First-principles data

ordered ZnPbAs₁.₅P₀.₅ in C2, No. 5
functional: PET-OMat-S (machine-learned potential)
volume of the unit cell (16 atoms): 430.2 Å³

Mn₂Ta in I4/mmm, No. 139
functional: PET-OMat-S (machine-learned potential)
volume of the unit cell: 81.08 Å³
number of atoms in the cell: 6

Sn₃Y₅ in P6₃/mcm, No. 193
functional: HSEsol
unit cell volume (Z = 2): 443.2 Å³

ZnMgO₂ in P6̄m2, No. 187
functional: rigid-ion Morse (force field)
volume of the conventional unit cell: 44.06 Å³
number of formula units Z: 1

4H-stannic sulfide
functional: r2SCAN+rVV10
unit cell volume: 138.2 Å³
number of formula units Z: 2

U₂As in P2₁/m, No. 11
functional: DFT (r2SCAN)
unit-cell volume: 131.3 Å³
number of formula units Z: 2
volume per atom: 21.89 Å³

CsThSnP3 in Cmcm
functional: DFT (r2SCAN)
volume of the conventional unit cell: 782.2 Å³
number of formula units Z: 4

TiZrSi₂ in Pmn2₁, No. 31
functional: DFT (r2SCAN)
unit-cell volume: 129.7 Å³
number of formula units Z: 2